At the MACE-MPA-0 (machine-learned potential) level, CdSe$_{3}$Sr$_{2}$ (space group #71) shows a unit cell volume of 346.7 Å³ and a number of formula units Z of 2. According to PET-OMAD-S (machine-learned potential), Nb$_{2}$S$_{3}$V (space group #155) has a unit cell volume (hexagonal axes, Z = 3) of 260.1 Å³. According to r2SCAN, NaCaBiMoO₆ (space group Pna2₁) has a unit cell volume of 631.6 Å³ and a number of formula units Z of 4. According to PBEsol, Cd2SeS (space group Pmc21) has a cell volume of 211.8 Å³ and a number of formula units Z of 2. According to r2SCAN+rVV10, K$_{2}$PuSmTe$_{4}$ (space group #10) has a cell volume V (Z = 1) of 290.5 Å³. At the PET-MAD-S 1.6 (machine-learned potential) level, B$_{4}$GaN$_{3}$P$_{2}$ (space group #44) shows a conventional cell volume of 188.7 Å³ and a number of formula units Z of 2. At the r2SCAN level, S$_{3}$Se$_{2}$Zn$_{5}$ (space group #166) shows a cell volume (hexagonal axes) of 516.6 Å³, a number of formula units Z of 3 and a volume per atom of 17.22 Å³. At the PBEsol level, AgCdCuS$_{3}$SeSn (space group #1) shows a cell volume of 183.5 Å³, a number of formula units Z of 1 and a volume per atom of 22.94 Å³.